## LuUO4 [R-3m]
r²SCAN+rVV10 results
cell volume V (hexagonal axes): 222.8 Å³
number of formula units Z: 3

## RbTa2AsS2 [P63/mmc]
r²SCAN+rVV10 results
volume of the unit cell (Z = 2): 234.5 Å³
volume per atom: 19.54 Å³